Within r2SCAN, AcRuSb2 (P4/nmm) is found to have a net moment of 0.00 μB/formula unit.